Calculated properties

Ca₂SiN₂ (#135)
functional: r2SCAN meta-GGA
magnetic moment: 0.00 μB per formula unit

Rb₂BaO₄ (#122)
functional: r2SCAN meta-GGA
net magnetisation: 0.00 μB per formula unit

Mg3Nb2O8 (C2/m)
functional: r2SCAN meta-GGA
net magnetisation: 0.00 μB per formula unit

LaCo4Ru (Cmmm)
functional: DFT (PBEsol)
magnetic moment per formula unit: 6.0 μB

Pd₃Co₃FeMn (#166)
functional: DFT (PBEsol)
remark: another spin order may be lower
magnetic moment: 12.61 μB per formula unit

BiLuSe₃ (#36)
functional: vdW-DF3-opt2
net moment: 0.00 μB/formula unit

Ta₇BiAgK₇O₂₄ (#160)
functional: r²SCANh
magnetic moment: 0.00 μB per formula unit

Os₃MnLi (#57)
functional: r2SCAN meta-GGA
magnetic moment: 0.00 μB/formula unit

WMoBaO₆ (#163)
functional: r2SCAN meta-GGA
remark: another spin order may be lower
magnetic moment: 2.00 μB/formula unit

BiAuYb (#186)
functional: r²SCAN+rVV10
magnetic moment: 0.00 μB per formula unit

GeNbO₃F (#14)
functional: r²SCAN+rVV10
magnetic moment per formula unit: 0.00 μB

In₅Ge₃ (#147)
functional: r2SCAN meta-GGA
total magnetic moment per formula unit: 0.00 μB